[r2SCAN, harmonic] ThRhGe in I41md: vibrational zero-point energy at the r²SCAN level = 21.9 meV/atom, vib. entropy (298 K, r2SCAN) = 131.1 J/(mol K)